## LaCoTeO6 (P312)
r2SCAN+U results
root-mean-square displacement of oxygen along the c axis at 298 K: 0.086 Å
root-mean-square displacement of oxygen perpendicular to the c axis at 298 K: 0.081 Å